Computed values

| Formula | Space group | Case | Method | Result |
|---|---|---|---|---|
| LiCaNp2O8 | C2/m | - | HSE06 hybrid DFT | calculated energy gap 2.3 eV |
| ThNBr | P4/nmm | - | r2SCAN+rVV10 | convex hull distance ΔE_hull 0.0 meV per atom; E_coh 6.48 eV per atom; mass per unit volume 8.52 g cm⁻³; DFT+SOC formation energy -2.263 eV per atom |
| cubic aluminum (111)/hexagonal gallium(II) sulfide (0001) | - | - | r2SCAN+rVV10 | shortest distance across the interface 3.16 Å; interface dipole potential -0.0825 eV |
| Li2Ba3V2O7Cl4 | C2/m | - | r2SCAN meta-GGA | E_f -2.8 eV per atom |
| ZrN | P6_3/mmc | (10-11) surface | r2SCAN meta-GGA | specific surface energy 2.3 J/m2 |
| Na4Pa3UN8 | R-3m | - | r2SCAN meta-GGA | magnetization M 0.0 Bohr magnetons per atom |
| CsDy(SO4)2 | P-3 | - | r2SCAN meta-GGA | m* of holes parallel to the (001) plane 9.9 m_0; hole effective mass along the c axis 14 m_0 |
| Ba2TiOF6 | Cc | - | r2SCAN meta-GGA | distance between the nearest titanium and oxygen atoms 1.73 Å; distance between the nearest titanium and fluorine atoms 1.90 Å; distance between the nearest barium and fluorine atoms 2.58 Å |